Compound, Symmetry, Theory, Result
SrLa2Se4, Fd-3m, r2SCAN, volume of the unit cell (56 atoms) 2026 Å³
rock-salt PbS, -, PBE, volume of the unit cell (Z = 4) 216.3 Å³
GaAl₄N₅, P6₃mc, r2SCAN+rVV10, volume of the unit cell 211.2 Å³; number of atoms in the cell 20
NaHS, P2₁/m, BEEF-vdW, volume of the unit cell (6 atoms) 105.7 Å³
SnAs₄Se₇, P3̄m1, optB88-vdW, volume of the unit cell 303.9 Å³; number of formula units Z 1
Ag₃Co₂F₇, P1̄, r2SCAN+U, volume of the unit cell (Z = 1) 160.1 Å³
Y₄CON₂, R3̄m, r2SCAN, volume of the unit cell (hexagonal axes) 721.9 Å³; number of atoms in the cell 48
HfZr₃Al₄N₈, P3̄m1, PET-OMat-S (machine-learned potential), volume of the unit cell 169.7 Å³; number of formula units Z 1; volume per atom 10.61 Å³
NiAl₂, Fm3̄m, MACE-MPA-0 (machine-learned potential), volume of the unit cell 182.4 Å³; number of formula units Z 4
Mg₂Cr₂MnO₈, Pmn2₁, PBE+U, volume of the unit cell 278.7 Å³; number of formula units Z 2
BaLu2CuO5, Pnma, r2SCAN+U, volume of the unit cell 473.0 Å³; number of atoms in the cell 36
MoNb4N5, Immm, PBEsol, volume of the unit cell (20 atoms) 207.9 Å³